We ran DFT-r2SCAN on indium vanadium oxide (In2V2O7) in C2/m and found that its maximum local moment m_max is 0.76 μ_B, its volume magnetization μ_0M is 0.00 T and its energy of the lowest non-ferromagnetic order relative to the ferromagnetic state is -1 meV per magnetic atom.
When niobium rhodium tin antimonide (Nb4Rh4Sn3Sb) in P-43m (+1% biaxial strain in the (111) plane) is calculated with DFT-HSE06, the mean atomic volume is 19.5 Å3/atom.
When Dion–Jacobson layered perovskite RbBiNb2O7 is calculated with DFT-r2SCAN, the number of 4p electrons per rubidium atom in filled states is 6.0, the DOS-weighted average of E − E_VBM over occupied Rb 4p states is -8.95 eV, the number of 6s electrons per bismuth atom in filled states is 1.8, the DOS-weighted average of E − E_VBM over occupied Bi 6s states is -7.61 eV, the number of 6p electrons per bismuth atom in filled states is 1.3 and the DOS-weighted average of E − E_VBM over occupied Bi 6p states is -3.27 eV.
We ran DFT-r2SCAN on copper plutonium fluoride (CuPuF5) in C2/c and found that its mean atomic volume is 15.8 Å3/atom.
When tungsten aluminum oxide (WAlO4) in Cmmm (+3.6% biaxial strain in the (010) plane, other dimensions held) is calculated with DFT-r2SCAN, the density of states N(E) averaged over approximately E_F ± 0.2 eV is 0.173 states/eV per atom, the total energy per atom referenced to zero strain is 49.86 meV atom⁻¹ and the average in-plane stress (tensile positive) is 20.49 GPa.
We ran DFT-r2SCAN on zinc beryllium oxide (Zn2BeO3) in Imm2 and found that its electron effective mass is 0.32 m_e.
When Sr2Pd4CuGa3 in P-4m2 is calculated with DFT-r2SCAN, the rigidity modulus is 18.5 GPa, the tensile modulus is 51.9 GPa, the Poisson's ratio (μ) is 0.40, the theoretical density is 7.42 g/cc, the modulus of hydrostatic compression is 87.6 GPa and the elastic anisotropy (universal index) is 1.4.
We ran DFT-r2SCAN on the (0 0 1) surface plane of barium molybdenum oxide (Ba4Mo3O10) in I4/mmm (outermost layer O, subsurface Ba) and found that its atom-projected moment m of the Mo atoms closest to the surface is 0.89 μ_B.
We ran r2SCAN+rVV10 on Ba2In5As5 in Pnma and found that its theoretical density is 5.98 g/cc, its E_hull (compound itself excluded from the hull) is -5 meV atom⁻¹ and its energy of cohesion is 3.49 eV atom⁻¹.
We ran r2SCAN+U on K2Cu(CO3)2 in Fdd2 and found that its energy above the convex hull is 0.0 meV atom⁻¹ and its theoretical density is 2.82 g/cc. As measured, it has a density of 2.79 g/cm³ (single crystal).
We ran DFT-r2SCAN on LuCm(PO4)2 in I-4m2 and found that its mean atomic volume is 12.2 Å3/atom.
We ran r2SCAN+rVV10 on Ag2TaNbTe5 in P-1 and found that its formation energy per atom is -0.31 eV atom⁻¹.